DFT results

Calculations on KWO(P$_{2}$O$_{7}$) in P2$_{1}$/c with r2SCAN+U yield an electrons per atom (filled shells, K 3p) of 6.0, a band centre from the valence band top (filled shells, K 3p) of -12.31 eV, an electrons per atom (filled shells, W 5d) of 3.3, a band centre from the valence band top (filled shells, W 5d) of -4.84 eV, an electrons per atom (filled shells, P 3p) of 1.1 and a band centre from the valence band top (filled shells, P 3p) of -6.95 eV.

Calculations on Cs2UBr6 (cesium uranium bromide) in Fm-3m with PET-OMat-S (machine-learned potential) yield a formation energy of -1.8 eV/atom.

Calculations on the lithium silver aluminum selenide LiAgAl$_{2}$Se$_{4}$ in I$\bar{4}$ with HISS yield a mean electron effective mass of 0.22 m_e.

With r2SCAN, we obtain for Ni3Pt4Zn in I4/mmm a nearest neighbours (Ni–Pt) of 2.61 Å and a nearest neighbours (Pt–Zn) of 2.65 Å.

With r2SCAN, we obtain for the titanium selenide Ti$_{8}$Se$_{3}$ in C2/m an elastic constant (C46) of 1.5 GPa.

Calculations on the 121Sb Mössbauer resonance in LiCa$_{3}$Sb$_{2}$H in Pnma with r2SCAN yield a mean isomer shift against InSb of 1.78 mm/s.

Calculations on the strontium tin sulfide SrSnS$_{3}$ in R$\bar{3}$ with MS0 (remark: doubtful) yield a hole mass (harmonic mean over directions) of 1.300 m_e.

With r2SCAN+rVV10, we obtain for IrIn6Sb2 in P-62m an interband ε2 (3 eV) of 17 and an interband ε2 (5 eV) of 5.5.

Calculations on Ag$_{2}$CdSiSe$_{3}$Te in Cm (at 0.5 GPa) with r2SCAN yield an elastic Debye temperature of 178.9 K.

With HSE06, we obtain for hexaiodobenzene (C$_{6}$I$_{6}$) a theoretical least direct gap of 2.11 eV.

Calculations on BiTeO$_{4}$ in C2 with r2SCAN yield an energy above hull of 0.0 meV/atom, a cohesive energy of 3.88 eV/atom, a density of 7.92 g/cm³ and a formation energy with spin-orbit coupling of -1.128 eV/atom.

Calculations on ordered PdAl$_{0.5}$Ga$_{0.5}$ in P4/mmm ((3+3) SL) with LDA yield a density of states within about 0.4 eV of the Fermi level of 0.342 states/eV per atom.